Q: What does rev-vdW-DF2 give for trigonal Sn₂Hg₂SeTe₃ in P3m1, No. 156?
A: The unit-cell volume is 299.5 Å³, the number of formula units Z is 1 and the volume per atom is 37.44 Å³.

Task: estimate the DFT-r2SCAN result for tetragonal CdBe₄Te₅ in I-4m2, No. 119.
Answer: volume of the conventional unit cell 499.4 Å³ and number of atoms in the cell 20

Task: estimate the DFT (LDA) result for monoclinic MgPb₄SnSe₅S in Pm, No. 6.
Answer: conventional cell volume (Z = 1) 313.3 Å³

Task: estimate the SevenNet-0 (machine-learned potential) result for cubic CeNi₂In in Fm-3m, No. 225.
Answer: unit cell volume 284.1 Å³ and number of formula units Z 4

Q: What does MACE-MPA-0 (machine-learned potential) give for tetragonal TiCo₂Al₃ in P4/mmm, No. 123?
A: The cell volume V (6 atoms) is 78.48 Å³.

Task: estimate the HISS result for rhombohedral Cr₂CdC in R3m, No. 160 (remark: doubtful: the cell isn't fully relaxed).
Answer: unit cell volume (hexagonal axes) 158.5 Å³ and number of atoms in the cell 12

Q: What does CHGNet 0.3.0 (machine-learned potential) give for tetragonal Bi₂O₂S in I4/mmm, No. 139?
A: The unit cell volume is 181.7 Å³ and the number of formula units Z is 2.

Q: What does DFT-r2SCAN give for orthorhombic Ba₂SrPd in Pnma, No. 62?
A: The unit-cell volume is 703.0 Å³ and the number of atoms in the cell is 16.

Q: What does DFT-r2SCAN give for ScAuSi in P-6m2?
A: The unit cell volume (6 atoms) is 106.3 Å³.

Task: estimate the SevenNet-l3i5 (machine-learned potential) result for orthorhombic Ba₂SO in Pnnm, No. 58.
Answer: unit cell volume (8 atoms) 225.0 Å³

Task: estimate the PET-MAD-S 1.6+D3(BJ) (machine-learned potential) result for K3RbCl4 in Cmmm.
Answer: unit cell volume (16 atoms) 504.3 Å³

Task: estimate the DFT-HSE06 result for orthorhombic SrNb₂O₆ in Pbcn, No. 60.
Answer: cell volume V (Z = 4) 484.2 Å³ and volume per atom 13.45 Å³

Q: What does MACE-MPA-0 (machine-learned potential) give for cubic MgTaPt₂ in Fm-3m, No. 225?
A: The unit-cell volume (16 atoms) is 267.9 Å³.

Task: estimate the DFT-r2SCAN result for hexagonal Lu₂Rh₃Sn in P6₃/mmc, No. 194.
Answer: unit cell volume (Z = 2) 219.5 Å³

Q: What does DFT-r2SCAN give for TiWC2 in R-3m?
A: The volume of the conventional unit cell (hexagonal axes) is 122.3 Å³, the number of formula units Z is 3 and the volume per atom is 10.19 Å³.

Task: estimate the DFT-r2SCAN result for tetragonal FeAlSi in P4/nmm, No. 129.
Answer: conventional cell volume (6 atoms) 78.48 Å³ and volume per atom 13.08 Å³

Task: estimate the DFT-HSE06 result for trigonal CoRu₅Ni₆Cu₃ in P31m, No. 157 (remark: doubtful).
Answer: unit cell volume (Z = 1) 188.1 Å³ and volume per atom 12.54 Å³

Task: estimate the MS0 result for InGa2AsSb2 in P3m1.
Answer: unit cell volume (Z = 1) 173.0 Å³ and volume per atom 28.83 Å³

Q: What does DFT-r2SCAN give for tetragonal RbCoC₄O₄ in I-4, No. 82?
A: The volume of the conventional unit cell (Z = 2) is 346.8 Å³.

Q: What does rSCAN give for wurtzite GaP?
A: The unit cell volume (Z = 2) is 82.19 Å³.

Task: estimate the DFT-r2SCAN result for monoclinic CrAu₄ in C2/m, No. 12.
Answer: cell volume 170.8 Å³ and number of atoms in the cell 10

Q: What does DFT (LDA) give for tetragonal Ba₄SbTe₂I in I4/mmm, No. 139?
A: The conventional cell volume (16 atoms) is 655.7 Å³.

Q: What does DFT-PBEsol give for trigonal Pb₂GeSiO₈ in P3m1, No. 156?
A: The conventional cell volume is 295.3 Å³, the number of formula units Z is 1 and the volume per atom is 24.61 Å³.

Task: estimate the DFT-HSE06 result for tetragonal PtNi₂Ge₃ in P4/mmm, No. 123.
Answer: volume of the conventional unit cell 81.70 Å³ and number of formula units Z 1

Task: estimate the optB86b-vdW result for monoclinic Pb₆S₅ in C2/m, No. 12.
Answer: unit cell volume (Z = 2) 604.3 Å³

Task: estimate the DFT-PBEsol result for trigonal InBP₂ in P-3m1, No. 164.
Answer: volume of the unit cell 130.7 Å³ and number of atoms in the cell 8

Task: estimate the MACE-MPA-0 (machine-learned potential) result for WPd4Ag in Pmmm.
Answer: volume of the unit cell (Z = 1) 94.22 Å³

Q: What does DFT-r2SCAN give for Li2CuRe3O12 in P-1?
A: The cell volume is 1197 Å³ and the number of formula units Z is 2.

Q: What does PBEsol+D3 give for trigonal Pb₂CaI₆ in P3m1, No. 156?
A: The conventional cell volume (Z = 1) is 342.9 Å³ and the volume per atom is 38.10 Å³.

Q: What does DFT-r2SCAN give for trigonal Li₇Ag₂ in P-31m, No. 162?
A: The cell volume V (Z = 1) is 158.8 Å³.

Task: estimate the DFT-r2SCAN result for tetragonal LaNi₂GeP in P4/nmm, No. 129.
Answer: volume of the conventional unit cell 160.3 Å³, number of atoms in the cell 10 and volume per atom 16.03 Å³

Q: What does r2SCAN+rVV10 give for triclinic Lu₄Hf₃O₁₂ in P-1, No. 2?
A: The volume of the conventional unit cell is 472.7 Å³ and the number of atoms in the cell is 38.